Calculated properties

Sm3NpN4 in No. 13 was studied in DFT-r2SCAN, where its average Bader volume of Sm equals 16.4 Å³, its average Bader volume of Np equals 17.5 Å³ and its average Bader volume of N equals 14.8 Å³. Zr2Rh12Si7 in No. 147 was studied in DFT-r2SCAN, where its average Bader volume of Zr equals 14.0 Å³, its average Bader volume of Rh equals 16.9 Å³ and its average Bader volume of Si equals 10.1 Å³. Within DFT-r2SCAN, K2SrCu3F12 in R-3m is found to have an average Bader volume of K of 21.7 Å³, an average Bader volume of Sr of 15.9 Å³, an average Bader volume of Cu of 7.4 Å³ and an average Bader volume of F of 14.5 Å³. ErNi2B2C in I4/mmm was studied in DFT-r2SCAN, where its average Bader volume of Er equals 13.4 Å³, its average Bader volume of Ni equals 11.7 Å³, its average Bader volume of B equals 6.5 Å³ and its average Bader volume of C equals 13.6 Å³. Within r2SCAN+rVV10, příbramite (CuSbSe2) is found to have an average Bader volume of Cu of 14.5 Å³, an average Bader volume of Sb of 24.3 Å³ and an average Bader volume of Se of 27.6 Å³. Ca2ZnSn in P21/m was studied in DFT-r2SCAN, where its average Bader volume of Ca equals 16.1 Å³, its average Bader volume of Zn equals 32.4 Å³ and its average Bader volume of Sn equals 46.4 Å³. Within r2SCAN+rVV10, CsAgHg2Cl6 in C2/c is found to have an average Bader volume of Cs of 36.4 Å³, an average Bader volume of Ag of 23.7 Å³, an average Bader volume of Hg of 22.7 Å³ and an average Bader volume of Cl of 30.8 Å³. Li2AuSn2 in No. 141 was studied in DFT-r2SCAN, where its average Bader volume of Li equals 3.9 Å³, its average Bader volume of Au equals 32.1 Å³ and its average Bader volume of Sn equals 31.9 Å³. Within DFT-r2SCAN, Sr4MgZn3 in No. 25 is found to have an average Bader volume of Sr of 25.6 Å³, an average Bader volume of Mg of 36.2 Å³ and an average Bader volume of Zn of 42.8 Å³. Sr2MgNi3Sn4 in No. 115 was studied in DFT-r2SCAN, where its average Bader volume of Sr equals 19.2 Å³, its average Bader volume of Mg equals 7.0 Å³, its average Bader volume of Ni equals 19.1 Å³ and its average Bader volume of Sn equals 29.5 Å³. Within DFT-r2SCAN, Ag3GeF7 in Cm is found to have an average Bader volume of Ag of 18.7 Å³, an average Bader volume of Ge of 5.5 Å³ and an average Bader volume of F of 13.1 Å³. Within DFT-r2SCAN, Mg5Rh4Ga2 in No. 2 is found to have an average Bader volume of Mg of 6.7 Å³, an average Bader volume of Rh of 29.1 Å³ and an average Bader volume of Ga of 13.6 Å³. Within r2SCAN+U, Ba2NpTiO6 in No. 225 is found to have an average Bader volume of Ba of 22.7 Å³, an average Bader volume of Np of 15.5 Å³, an average Bader volume of Ti of 6.8 Å³ and an average Bader volume of O of 13.5 Å³. CoZn5 in No. 65 was studied in DFT-r2SCAN, where its average Bader volume of Co equals 13.1 Å³ and its average Bader volume of Zn equals 13.1 Å³. Hf5Ti2In5 in No. 12 was studied in DFT-r2SCAN, where its average Bader volume of Hf equals 19.6 Å³, its average Bader volume of Ti equals 14.3 Å³ and its average Bader volume of In equals 24.9 Å³. Within DFT-r2SCAN, GaZrTe in No. 129 is found to have an average Bader volume of Ga of 20.6 Å³, an average Bader volume of Zr of 15.4 Å³ and an average Bader volume of Te of 30.0 Å³. Within r2SCAN+rVV10, CsAlThTe4 in No. 11 is found to have an average Bader volume of Cs of 40.1 Å³, an average Bader volume of Al of 7.6 Å³, an average Bader volume of Th of 24.6 Å³ and an average Bader volume of Te of 47.8 Å³. Y2Cr2C3 in No. 12 was studied in DFT-r2SCAN, where its average Bader volume of Y equals 14.7 Å³, its average Bader volume of Cr equals 11.7 Å³ and its average Bader volume of C equals 14.3 Å³. Within DFT-r2SCAN, tetragonal BaO2 in I4/mmm is found to have an average Bader volume of Ba of 22.6 Å³ and an average Bader volume of O of 13.6 Å³. Mg3In8 in No. 12 was studied in DFT-r2SCAN, where its average Bader volume of Mg equals 8.8 Å³ and its average Bader volume of In equals 30.0 Å³. Within DFT-r2SCAN, Sc4BBr5 in No. 12 is found to have an average Bader volume of Sc of 11.7 Å³, an average Bader volume of B of 22.9 Å³ and an average Bader volume of Br of 33.2 Å³. Within DFT-r2SCAN, Ba4CaZr5O15 in P4/mmm is found to have an average Bader volume of Ba of 22.6 Å³, an average Bader volume of Ca of 14.0 Å³, an average Bader volume of Zr of 9.8 Å³ and an average Bader volume of O of 14.2 Å³. Within DFT-r2SCAN, U3Np2PuN6 in No. 12 is found to have an average Bader volume of U of 17.5 Å³, an average Bader volume of Np of 18.3 Å³, an average Bader volume of Pu of 18.4 Å³ and an average Bader volume of N of 11.9 Å³. Within DFT-r2SCAN, ZnSn2O2(PO4)2 in No. 43 is found to have an average Bader volume of Zn of 11.2 Å³, an average Bader volume of Sn of 10.0 Å³, an average Bader volume of P of 2.8 Å³ and an average Bader volume of O of 14.9 Å³. Cs2FeO4 in No. 62 was studied in r2SCAN+U, where its average Bader volume of Cs equals 34.2 Å³, its average Bader volume of Fe equals 7.5 Å³ and its average Bader volume of O equals 17.7 Å³. Ca2Ir3Al in No. 194 was studied in DFT-r2SCAN, where its average Bader volume of Ca equals 12.2 Å³, its average Bader volume of Ir equals 25.1 Å³ and its average Bader volume of Al equals 6.8 Å³. pyrochlore PbSnO3 was studied in DFT-r2SCAN, where its average Bader volume of Pb equals 24.0 Å³, its average Bader volume of Sn equals 10.0 Å³ and its average Bader volume of O equals 13.6 Å³. CrV2Te3Se in No. 8 was studied in DFT-r2SCAN, where its average Bader volume of Cr equals 12.2 Å³, its average Bader volume of V equals 12.1 Å³, its average Bader volume of Te equals 33.5 Å³ and its average Bader volume of Se equals 27.6 Å³. TlZnInCl6 in P312 was studied in r2SCAN+rVV10, where its average Bader volume of Tl equals 33.0 Å³, its average Bader volume of Zn equals 10.3 Å³, its average Bader volume of In equals 13.6 Å³ and its average Bader volume of Cl equals 30.9 Å³. Within r2SCAN+rVV10, C13H16Cl3NO7 in P-1 is found to have an average Bader volume of C of 7.0 Å³, an average Bader volume of H of 6.0 Å³, an average Bader volume of O of 16.0 Å³, an average Bader volume of N of 12.8 Å³ and an average Bader volume of Cl of 28.2 Å³. LaBi2O4Se in No. 123 was studied in DFT-r2SCAN, where its average Bader volume of La equals 17.5 Å³, its average Bader volume of Bi equals 20.5 Å³, its average Bader volume of O equals 13.6 Å³ and its average Bader volume of Se equals 34.2 Å³. Within DFT-r2SCAN, ZnH4C4O4 in No. 15 is found to have an average Bader volume of Zn of 11.2 Å³, an average Bader volume of H of 6.5 Å³, an average Bader volume of C of 6.8 Å³ and an average Bader volume of O of 16.9 Å³.